{"formula": "Ca5Zn2Sn5", "sg": "Immm", "xc": "r²SCAN", "volume [Å³/atom]": 27}
{"formula": "La2MgSn", "sg": "P4/mmm", "xc": "r²SCAN", "interband ε2 (0.5 eV)": 48, "interband ε2 (0.75 eV)": 42, "interband ε2 (1 eV)": 31, "interband ε2 (1.25 eV)": 26, "interband ε2 (1.5 eV)": 25, "interband ε2 (2 eV)": 19}
{"formula": "RbP4N7", "sg": "Pnma", "xc": "r²SCAN", "electrons per atom (filled shells, Rb 4p)": 6.0, "band centre from the valence band top (filled shells, Rb 4p) [eV]": -9.29, "electrons per atom (filled shells, P 3p)": 1.5, "band centre from the valence band top (filled shells, P 3p) [eV]": -7.30, "electrons per atom (filled shells, N 2p)": 4.3, "band centre from the valence band top (filled shells, N 2p) [eV]": -3.88}
{"formula": "Zr2Ni3Ge", "sg": "P6_3/mmc", "xc": "r²SCAN", "interband ε2 (3 eV)": 16, "interband ε2 (5 eV)": 9.1}
{"formula": "Na2Ba3Ca5B6N12 (120)", "sg": "P2/m", "xc": "r²SCAN", "remark": "may be polar", "surface energy [J/m2]": 1.1}
{"formula": "La3NbO7", "sg": "Cmcm", "case": "(101) surface, ending in half a plane of O over O and O", "xc": "r²SCAN", "tensile surface stress averaged over directions [N/m]": 0.9}
{"formula": "Ta3Se4", "sg": "C2/m", "xc": "r²SCAN", "shear modulus [GPa]": 60.9, "Young's modulus [GPa]": 152, "Poisson ratio": 0.25, "density [g/cm³]": 10.2, "hydrostatic bulk modulus [GPa]": 97.4, "universal anisotropy index": 0.37}
{"formula": "La2MgSnN", "sg": "P4/mmm", "xc": "r²SCAN", "bulk modulus [GPa]": 75}